Calculated properties

## Mn2(SO4)3 (manganese(III) sulphate) (R-3, No. 148)
r2SCAN+U results
electron effective mass for density of states calculations: 22 mₑ
CB effective density of states at room temperature: 2.6e+21 cm⁻³
spacing of the two lowest conduction bands in the spin channel of the CBM: 0.00 eV
hole effective mass: 25 mₑ
hole DOS mass m_dh: 22 mₑ
effective valence band density of states (300 K): 2.6e+21 cm⁻³

## ordered Rb1.5K0.5NpTe3 (C2/m, No. 12)
r2SCAN+rVV10 results
electron effective mass for density of states calculations: 11 mₑ
CB effective density of states at room temperature: 9.6e+20 cm⁻³
spacing of the two lowest conduction bands in the spin channel of the CBM: 0.09 eV
hole effective mass: 1.4 mₑ
hole DOS mass m_dh: 2.7 mₑ
effective valence band density of states (300 K): 1.1e+20 cm⁻³

## FeCo3O8 (Cc, No. 9)
r2SCAN+U results
electron effective mass for density of states calculations: 5.7 mₑ
CB effective density of states at room temperature: 3.4e+20 cm⁻³
spacing of the two lowest conduction bands in the spin channel of the CBM: 0.09 eV
ΔE from CBM to opposite-spin CBM: 1.14 eV
hole effective mass: 7.3 mₑ
hole DOS mass m_dh: 6.1 mₑ

## BaLaCuCmO5 (Cmmm, No. 65)
DFT (r2SCAN) results
electron effective mass for density of states calculations: 6.0 mₑ
CB effective density of states at room temperature: 3.7e+20 cm⁻³
spacing of the two lowest conduction bands in the spin channel of the CBM: 0.28 eV
hole effective mass: 17 mₑ
hole DOS mass m_dh: 8.4 mₑ
effective valence band density of states (300 K): 6.1e+20 cm⁻³

## SiH2Cl2 (Fdd2, No. 43)
r2SCAN+rVV10 results
electron effective mass for density of states calculations: 1.2 mₑ
CB effective density of states at room temperature: 3.5e+19 cm⁻³
E_CB2 − E_CB1: 0.07 eV
hole effective mass: 1.7 mₑ
hole DOS mass m_dh: 1.7 mₑ
effective valence band density of states (300 K): 5.7e+19 cm⁻³

## Co3Li5O8 (P1, No. 1)
r2SCAN+U results
electron effective mass for density of states calculations: 21 mₑ
CB effective density of states at room temperature: 2.3e+21 cm⁻³
spacing of the two lowest conduction bands in the spin channel of the CBM: 0.16 eV
hole effective mass: 15 mₑ
hole DOS mass m_dh: 16 mₑ
effective valence band density of states (300 K): 1.7e+21 cm⁻³

## VLiKF6 (C2, No. 5)
r2SCAN+U results
electron effective mass for density of states calculations: 29 mₑ
CB effective density of states at room temperature: 4e+21 cm⁻³
spacing of the two lowest conduction bands in the spin channel of the CBM: 0.00 eV
ΔE from CBM to opposite-spin CBM: 0.73 eV
hole effective mass: 38 mₑ
hole DOS mass m_dh: 18 mₑ

## RbKUCl6 (P-31c)
r2SCAN+U results
electron effective mass for density of states calculations: 21 mₑ
CB effective density of states at room temperature: 2.4e+21 cm⁻³
spacing of the two lowest conduction bands in the spin channel of the CBM: 0.00 eV
ΔE from CBM to opposite-spin CBM: 0.90 eV
hole DOS mass m_dh: 18 mₑ
effective valence band density of states (300 K): 2e+21 cm⁻³

## Mg3Li2Si2 (R3m, No. 160)
DFT (r2SCAN) results
electron effective mass for density of states calculations: 0.72 mₑ
CB effective density of states at room temperature: 1.5e+19 cm⁻³
E_CB2 − E_CB1: 0.54 eV
hole effective mass: 0.37 mₑ
hole DOS mass m_dh: 1.6 mₑ
effective valence band density of states (300 K): 5.3e+19 cm⁻³

## PuZnRa2O6 (Fm-3m, No. 225)
DFT (r2SCAN) results
electron effective mass for density of states calculations: 12 mₑ
CB effective density of states at room temperature: 1.1e+21 cm⁻³
spacing of the two lowest conduction bands in the spin channel of the CBM: 0.00 eV
hole effective mass: 6.3 mₑ
hole DOS mass m_dh: 5.7 mₑ
effective valence band density of states (300 K): 3.4e+20 cm⁻³

## Hg2AgBS4 (Pmn21, No. 31)
DFT (r2SCAN) results
electron effective mass for density of states calculations: 0.15 mₑ
CB effective density of states at room temperature: 1.4e+18 cm⁻³
E_CB2 − E_CB1: 0.76 eV
hole effective mass: 1.2 mₑ
hole DOS mass m_dh: 1.9 mₑ
effective valence band density of states (300 K): 6.4e+19 cm⁻³

## Na5P3O10 (C2/c)
DFT (r2SCAN) results
electron effective mass for density of states calculations: 0.52 mₑ
CB effective density of states at room temperature: 9.3e+18 cm⁻³
E_CB2 − E_CB1: 1.16 eV
hole effective mass: 13 mₑ
hole DOS mass m_dh: 17 mₑ
effective valence band density of states (300 K): 1.7e+21 cm⁻³

## arsenopyrite-type rhodium diphosphide (P21/c, No. 14)
DFT (r2SCAN) results
electron effective mass for density of states calculations: 2.0 mₑ
CB effective density of states at room temperature: 6.9e+19 cm⁻³
E_CB2 − E_CB1: 0.71 eV
hole effective mass: 0.37 mₑ
hole DOS mass m_dh: 1.3 mₑ
effective valence band density of states (300 K): 3.9e+19 cm⁻³

## RaCs6Br8 (R-3, No. 148)
r2SCAN+rVV10 results
electron effective mass for density of states calculations: 0.39 mₑ
CB effective density of states at room temperature: 6.1e+18 cm⁻³
E_CB2 − E_CB1: 0.93 eV
hole effective mass: 13 mₑ
hole DOS mass m_dh: 15 mₑ
effective valence band density of states (300 K): 1.5e+21 cm⁻³

## (NH4)2Ni(H2P2O7)2·2H2O (P-1, No. 2)
r2SCAN+U+rVV10 results
electron effective mass for density of states calculations: 11 mₑ
CB effective density of states at room temperature: 9.5e+20 cm⁻³
spacing of the two lowest conduction bands in the spin channel of the CBM: 0.12 eV
ΔE from CBM to opposite-spin CBM: 0.57 eV
hole effective mass: 22 mₑ
hole DOS mass m_dh: 9.6 mₑ

## Y4N2Te2Se (C2/m)
DFT (r2SCAN) results
electron effective mass for density of states calculations: 1.0 mₑ
CB effective density of states at room temperature: 2.5e+19 cm⁻³
E_CB2 − E_CB1: 1.47 eV
hole effective mass: 0.36 mₑ
hole DOS mass m_dh: 0.97 mₑ
effective valence band density of states (300 K): 2.4e+19 cm⁻³